| formula | symmetry | system | functional | remark | top optical phonon [cm⁻¹] |
|---|---|---|---|---|---|
| LiSc2NbO6 | R3, rhombohedral | +3% biaxial strain parallel to (0001) | r2SCAN meta-GGA | without LO-TO splitting | 708 |